First-principles data

## triclinic CaLa4Cu6S10 (P-1, No. 2)
DFT-r2SCAN results
strongest infrared line: 204 cm-1
strongest infrared line's intensity: 1082 km/mol
total infrared intensity: 7875 km/mol
highest polar longitudinal frequency: 335 cm-1

## BaIr2BAs (I4mm)
DFT-PBEsol results
resistivity at 300 K: 39.4 μΩ cm

## tetragonal ScPd6Au2 (P4_2/mnm, No. 136)
DFT-r2SCAN results
formation energy: -0.47 eV per atom

## orthorhombic MnNiRh3 (Pnma, No. 62)
DFT-r2SCAN results
field gradient Vzz (Mn): -0.31 ×10²¹ V/m²
field gradient's asymmetry (Mn): 0.15
quadrupole coupling size (Mn): 2.46 MHz
highest NQR line (Mn): 0.736 MHz
field gradient Vzz (Ni): 0.96 ×10²¹ V/m²
field gradient's asymmetry (Ni): 0.54

## Cd2SeS (I-42d), holes
r²SCAN + SOC results
Seebeck coefficient at 300 K (doping 1e+18 per cm³): 527 μV/K
Seebeck coefficient at 300 K (doping 1e+19 per cm³): 332 μV/K
Seebeck coefficient at 300 K (doping 1e+20 per cm³): 159 μV/K
Seebeck coefficient at 300 K (doping 1e+21 per cm³): 63 μV/K

## tetragonal BaMnGe (P4/nmm, No. 129)
DFT-r2SCAN results
electrons per atom (filled shells, Ba 5p): 6.0
band centre from the Fermi level (filled shells, Ba 5p): -14.05 eV
electrons per atom (filled shells, Mn 3d): 5.5
band centre from the Fermi level (filled shells, Mn 3d): -3.38 eV
electrons per atom (filled shells, Ge 4s): 1.7
band centre from the Fermi level (filled shells, Ge 4s): -8.22 eV

## monoclinic RbGaCr2O8 (C2/m, No. 12), magnesium at the gallium position (Mg_Ga)
DD-RSH-CAM results
remark: further charges may be stable
transition level above valence band (0/-1): 2.72 eV
transition level below conduction band (0/-1): 3.14 eV

## alpha-PbO2-type germanium(IV) oxide, phosphorus at the germanium position (P_Ge), 1 out of 8
DFT (LDA) results
calculated widest gap near the Fermi level: 1.523 eV
calculated gap between filled and empty levels: 0.000 eV
measured: undoped GeO2 (rutile, P42/mnm): band gap = 4.68 eV

## monoclinic Sr2GdNbO6 (P2_1/c, No. 14)
DFT-r2SCAN results
site moments (Gd): 6.84 μB

## TlLa2CuS4 (Cmcm)
r²SCAN+rVV10 results
formation energy: -1.71 eV per atom

## orthorhombic CdSiAsP (I2_12_12_1, No. 24), lithium at the cadmium position (Li_Cd)
r²SCAN with HSE06 band edges results
transition level above valence band (0/-1): 0.03 eV
transition level below conduction band (0/-1): 1.82 eV

## orthorhombic BaPbGeO4 (P2_12_12_1, No. 19)
DFT-r2SCAN results
calculated least direct gap with spin-orbit coupling: 3.64 eV